Computed values

Zn2Sr3Ba (P4mm) by LDA -> average volume per atom 34.5 Å³ per atom
Hg2Zn3Se4Te (R3m), at 2 GPa by BEEF-vdW -> average volume per atom 27.2 Å³ per atom
HfLi2K2Se4 (C2/m) by r2SCAN -> average volume per atom 24.2 Å³ per atom
Zr3Y3Sb2As4 (P-1) by PBEsol -> average volume per atom 23.0 Å³ per atom
Ge4Se3S (R3m) by r²SCAN+rVV10 -> average volume per atom 22.4 Å³ per atom
MoMg2N3 (Cmcm) by r2SCAN -> average volume per atom 11.7 Å³ per atom
Dy2Al2TeSe5 (Amm2) by r²SCAN+D4 -> average volume per atom 22.4 Å³ per atom
Bi4CdZnSr4 (Cm) by r²SCAN+D3(BJ)-ATM+SOC -> average volume per atom 34.2 Å³ per atom